Calculated properties

crystal; space group; method; r2SCAN+SOC band gap [eV]
Zn3Al2Sb2Te3; Imm2; r2SCAN with spin-orbit coupling; 1.64
Ag1 Sb1 Se3 Sn1; Pmn21; r2SCAN with spin-orbit coupling; 0.97